K2MgNpTe4 [P2/m, No. 10] | r2SCAN+rVV10 | Mg–Te nearest-neighbor distance: 3.02 Å | Np–Te nearest-neighbor distance: 3.03 Å | K–Te nearest-neighbor distance: 3.45 Å
Pd6CuZn3 [P21/m] | r²SCAN | Pd–Zn nearest-neighbor distance: 2.50 Å | Pd–Cu nearest-neighbor distance: 2.58 Å | closest Pd–Pd contact distance: 2.68 Å
CaLaAuTe3 [Cmcm] | r2SCAN+rVV10 | Au–Te nearest-neighbor distance: 2.76 Å | La–Te nearest-neighbor distance: 3.21 Å | Ca–Te nearest-neighbor distance: 3.24 Å
Ca2Ag4ZnAl3 [P-4m2, No. 115] | r²SCAN | Ag–Al nearest-neighbor distance: 2.53 Å | Ag–Zn nearest-neighbor distance: 2.62 Å | Ca–Ag nearest-neighbor distance: 3.33 Å
RbCaFe2Cl8 [C2/m, No. 12] | r2SCAN+U+rVV10 | Fe–Cl nearest-neighbor distance: 2.22 Å | Ca–Cl nearest-neighbor distance: 2.70 Å | Rb–Cl nearest-neighbor distance: 3.29 Å
K2Fe(CO3)(PO4) [P21/m, No. 11] | r2SCAN+U | C–O nearest-neighbor distance: 1.24 Å | P–O nearest-neighbor distance: 1.54 Å | Fe–O nearest-neighbor distance: 1.96 Å | K–O nearest-neighbor distance: 2.52 Å
Ca2TaIr4Ge3 [P-4m2, No. 115] | r²SCAN | Ir–Ge nearest-neighbor distance: 2.47 Å | Ta–Ir nearest-neighbor distance: 2.55 Å | Ca–Ge nearest-neighbor distance: 3.15 Å
Na4MnCr3Se8 [R-3m, No. 166] | r²SCAN | Cr–Se nearest-neighbor distance: 2.56 Å | Mn–Se nearest-neighbor distance: 2.61 Å | Na–Se nearest-neighbor distance: 2.94 Å